DFT results

At the r2SCAN level, Ba3La4O9 (R3) shows a volume of the conventional unit cell (hexagonal axes, 48 atoms) of 949.9 Å³.

According to PBEsol, tetragonal Au2PtZn3 (No. 123) has a unit cell volume (6 atoms) of 89.22 Å³.

At the PBEsol level, cubic Al2CuPt (No. 225) shows a volume of the unit cell of 217.9 Å³ and a number of formula units Z of 4.

According to r2SCAN, Am2Zr2O7 (Fd-3m) has a unit cell volume of 1212 Å³, a number of atoms in the cell of 88 and a volume per atom of 13.77 Å³.